Compound  Symmetry  Theory  Remark  Energy of mixing ΔE_mix (reference states: PdCu4 and PdAu4, both in space group I4/m) [meV/atom]
Au2Cu2Pd  No. 12  r2SCAN  doubtful  -18.18